Simulation summary

According to PET-OMat-S (machine-learned potential), cubic Al$_{4}$Cu$_{3}$Pt (Im$\bar{3}$m, No. 229) has a unit cell volume of 218.4 Å³ and a number of formula units Z of 2.
According to DFT-r2SCAN, monoclinic CoPS$_{3}$ (C2/m, No. 12) has a unit-cell volume of 397.4 Å³, a number of atoms in the cell of 20 and a volume per atom of 19.87 Å³.
According to DFT-r2SCAN, monoclinic PNO (Cc, No. 9) has a unit cell volume of 150.1 Å³, a number of atoms in the cell of 12 and a volume per atom of 12.51 Å³.
At the DFT-PBEsol level, trigonal Ga$_{2}$Al$_{4}$AsBi$_{5}$ (P3m1, No. 156) shows a cell volume V (12 atoms) of 363.5 Å³.
At the DFT-r2SCAN level, cubic In$_{2}$Ba$_{6}$ON (Fm$\bar{3}$m, No. 225) shows a unit cell volume of 1362 Å³ and a number of atoms in the cell of 40.
At the DFT-r2SCAN level, trigonal ordered Sc$_{0.25}$Ga$_{0.25}$Al$_{0.5}$N (P3m1, No. 156) shows a volume of the conventional unit cell of 93.15 Å³ and a number of atoms in the cell of 8.
According to DFT-r2SCAN, rhombohedral Al$_{2}$GaB$_{2}$Sb$_{5}$ (R3m, No. 160) has a cell volume (hexagonal axes) of 741.1 Å³, a number of formula units Z of 3 and a volume per atom of 24.70 Å³.
According to DFT-r2SCAN, monoclinic MoCu$_{2}$O$_{4}$ (C2/c, No. 15) has a volume of the unit cell (Z = 4) of 462.6 Å³ and a volume per atom of 16.52 Å³.
According to r²SCAN+U, rhombohedral MoAl$_{2}$ScO$_{6}$ (R$\bar{3}$m, No. 166) has a unit cell volume (hexagonal axes, Z = 3) of 314.7 Å³.
At the DFT-PBE level, orthorhombic Ti$_{3}$GeO$_{8}$ (Cmmm, No. 65) shows a volume of the conventional unit cell (Z = 2) of 251.1 Å³.
At the DFT-PBEsol level, HfSnO4 (Cmmm) shows a cell volume V (Z = 2) of 147.7 Å³.
At the HSEsol level, 2H-ScCuO$_{2}$ shows a unit cell volume of 99.60 Å³, a number of formula units Z of 2 and a volume per atom of 12.45 Å³.